Computed values

compound; symmetry; functional; computed lowest direct bandgap [eV]
ZrTiHf2O8; Immm; GW (G0W0@PBE); 4.492